Within r2SCAN+rVV10, Ba3 Bi2 O1 Sr1 [Immm, No. 71] is found to have a directionally averaged hole effective mass (harmonic mean) of 0.223 m₀.

Within r2SCAN, Hg2 Mg1 Se8 Zn5 [P3m1, No. 156] is found to have a directionally averaged hole effective mass (harmonic mean) of 0.296 m₀.

pyrite-type SiN2 (biaxially strained by +2.4% in the (001) plane, cell otherwise fixed) was studied in SCAN+rVV10 (remark: doubtful), where its directionally averaged hole effective mass (harmonic mean) equals 0.709 m₀.

S2 Se4 Sn2 Zr1 [P3m1, No. 156] was studied in r2SCAN+D3(BJ), where its directionally averaged hole effective mass (harmonic mean) equals 0.616 m₀.

Within rVV10, a 2D sheet of Ga4 In2 Se1 Te5 [Cm, No. 8] (2L) is found to have a directionally averaged hole effective mass (harmonic mean) of 1.098 m₀.

Within LDA+SOC, As1 B12 P1 [R3m, No. 160] (remark: doubtful) is found to have a directionally averaged hole effective mass (harmonic mean) of 0.755 m₀.

Within r2SCAN, Ge4 S1 Se1 Te2 [Pm, No. 6] is found to have a directionally averaged hole effective mass (harmonic mean) of 1.061 m₀.

Na4SeS3 [P3m1] was studied in PBEsol (remark: doubtful), where its directionally averaged hole effective mass (harmonic mean) equals 0.765 m₀.

Within HSE06, Rb2HfClBr5 [I4mm] (remark: doubtful: two programs disagree under PBEsol) is found to have a directionally averaged hole effective mass (harmonic mean) of 1.292 m₀.

Within HSE03, CaHOAt [C2/m] is found to have a directionally averaged hole effective mass (harmonic mean) of 0.674 m₀, a Voigt–Reuss–Hill shear modulus of 8.17 GPa, an isotropic Young's modulus in the Voigt–Reuss–Hill (VRH) scheme of 21.66 GPa, a VRH Poisson's ratio of 0.326, a longitudinal wave speed cL in a polycrystal of 2.555 km/s and a polycrystalline transverse sound velocity of 1.298 km/s.

Within r2SCAN, Ca1 Ga4 O7 [C2/c, No. 15] (+1.5% strain applied along the [010] axis) (remark: doubtful) is found to have a directionally averaged hole effective mass (harmonic mean) of 1.824 m₀.

Within PBEsol, Cd1 P1 Sb3 Si2 Zn1 [P1, No. 1] is found to have a directionally averaged hole effective mass (harmonic mean) of 0.138 m₀, a Voigt–Reuss–Hill shear modulus of 30.71 GPa, an isotropic Young's modulus in the Voigt–Reuss–Hill (VRH) scheme of 78.67 GPa, a max. Γ phonon freq. (computed cell) of 428.1 cm-1, a ΔE_mix vs. I-4 CdZnSi2P4 and I-4 CdZnSi2Sb4 of 23.75 meV atom⁻¹ and a VRH Poisson's ratio of 0.281.

Within r2SCAN, NbV3O10 [P1] (remark: doubtful) is found to have a directionally averaged hole effective mass (harmonic mean) of 2.188 m₀.

Within PBEsol, P1 Pb1 Rb1 [P63mc, No. 186] (with the lattice vectors of RbPbAs) is found to have a directionally averaged hole effective mass (harmonic mean) of 0.506 m₀.

Within TASK, Au2N2C2SO [Pm] is found to have a directionally averaged hole effective mass (harmonic mean) of 1.012 m₀.

Within r2SCAN, alpha-silicon nitride (applied [0001]–[11-20] shear of +5.4%) (remark: doubtful) is found to have a directionally averaged hole effective mass (harmonic mean) of 1.373 m₀.